First-principles data

- kesterite-type SnZnCu2S4, +3.6% equibiaxial strain in (001): HISS calculated bandgap 1.98 eV